Computed values

orthorhombic Ta$_4$VRu$_3$ in No. 47 / DFT-r2SCAN / formation energy relative to the convex hull 19 meV/atom / cohesive energy 7.31 eV atom⁻¹ / density of states at the Fermi level 0.50 per eV per atom / unrenormalised electronic heat capacity coefficient 9.52 mJ/(mol K²) / mass per unit volume 14.35 g/cm3 / formation energy with SOC -0.394 eV atom⁻¹